Computed values

compound	symmetry	system	method	result
SrLa5Bi6	C2/m	-	r2SCAN+rVV10	formation energy -1.23 eV/atom
trigonal AlSiCN	P3m1, No. 156	-	r²SCAN	lattice thermal conductivity along a at 300 K by the Boltzmann equation in r2SCAN 334.45 W/(m K); lattice thermal conductivity along b at 300 K by the Boltzmann equation in r2SCAN 334.45 W/(m K); lattice thermal conductivity along c at 300 K by the Boltzmann equation in r2SCAN 231.82 W/(m K); free path beyond which half of the heat is carried at 300 K by the Boltzmann equation in r2SCAN 462.3 nm; mean lattice thermal conductivity with one isotope of each element at 300 K by the Boltzmann equation in r2SCAN 308.05 W/(m K); share of the heat-carrying phonons' scattering that is by four-phonon collisions at 300 K by the Boltzmann equation in r2SCAN 1.6 %
rhombohedral Co2MnFe3(PO4)6	R3, No. 146	-	HSE	calculated least direct gap 1.64 eV
orthorhombic ordered CdSe0.25S0.75	Pmn2_1, No. 31	N replacing S, Wyckoff position 2a (0, 0.83, 0.11)	HSE	transition level above valence band (0/-1) 0.57 eV; transition level below conduction band (0/-1) 1.47 eV
orthorhombic GdRhIn2	Cmcm, No. 63	-	r²SCAN	elastic constant (C44) 47.2 GPa; elastic constant (C55) 70.6 GPa; elastic constant (C66) 21.5 GPa
rhombohedral Zr3O2	R-3c, No. 167	O 1s photoelectron line, reference: IrO2, in space group 136	r²SCAN	binding energy from the Fermi level 531.90 eV; binding energy shift 1.90 eV; initial state part of the shift 1.34 eV; screening part of the shift 0.56 eV
hexagonal KCdBO3	P6_3/mmc, No. 194	-	r2SCAN shifted to the HSE06 gap	refractive index at long wavelengths 1.72; electronic permittivity 2.97; refractive index at 589 nm 1.74; birefringence at long wavelengths 0.020; birefringence at 589 nm 0.023; Abbe number 49
Heusler Ru2TiSn	Fm-3m, No. 225	B replacing Sn, growth conditions giving the lowest defect formation energy	r2SCAN with HSE06 band edges	formation energy with Fermi level at valence band top (charge 0) 1.90 eV; formation energy with Fermi level at valence band top (charge -1) 1.90 eV